First-principles data

Crystal & Symmetry & Case & Theory & Result & experimental value \\
\hline
tetragonal NbNiPt & #102 & - & r²SCAN & density 13.09 g/cm³; energy above competing phases 28 meV/atom; cohesive energy 6.10 eV/atom; states at Fermi level 0.49 per eV per atom & - \\
NiCoF6 & R-3 & - & r²SCAN & density 4.45 g/cm³; cohesive energy 3.88 eV/atom & - \\
triclinic NaLuSi$_{2}$O$_{4}$(OH)$_{4}$ & #1 & - & r²SCAN+rVV10 & density 4.39 g/cm³; cohesive energy 5.34 eV/atom & - \\
B1 HfN & - & under biaxial strain of +3% in the (001) plane & GGA-PBEsol & density 13.35 g/cm³; mean distance to the nearest neighbour 2.227 Å; shortest distance from N to its first shell of neighbours 2.227 Å; longest distance from N to its first shell of neighbours 2.318 Å; strain normal to the (001) plane -1.040 % & unstrained HfN (Fm-3m): density 14 g/cm³ (theoretical density) \\
FeTiO3 & P-1 & - & r²SCAN+U & density 4.74 g/cm³; energy above competing phases -15 meV/atom & FeTiO3 (ilmenite, R-3): density 4.8 g/cm³ (average for mineral) \\
Sb2TeSe2 & R3m & - & rev-vdW-DF2 & density 6.09 g/cm³; energy above competing phases -4 meV/atom & - \\
LaAgSeCl2 & Cmcm & - & r²SCAN+D4 & density 5.04 g/cm³ & - \\
tetragonal ordered K$_{0.5}$Na$_{2.5}$NbO$_{4}$ & #81 & - & r²SCAN & density 2.90 g/cm³; cohesive energy 4.96 eV/atom & - \\
tetragonal KFeCuAs$_{2}$ & #119 & - & r²SCAN & density 4.81 g/cm³; cohesive energy 3.37 eV/atom; states at Fermi level 0.444 per eV per atom & - \\
tetragonal Ti$_{4}$N$_{5}$ & #87 & - & r²SCAN & density 4.74 g/cm³; cohesive energy 6.47 eV/atom; states at Fermi level 0.22 per eV per atom & - \\
tetragonal Cu$_{2}$MgS$_{2}$ & #92 & - & r²SCAN & density 3.50 g/cm³; energy above competing phases 80 meV/atom; cohesive energy 3.81 eV/atom & - \\
cubic AuAlGa & #216 & - & GGA-PBEsol & density 8.950 g/cm³; mean distance to the nearest neighbour 2.606 Å; mean distance from Ga to its 4 nearest neighbours 2.606 Å; mean distance from Al to its 4 nearest neighbours 2.606 Å & - \\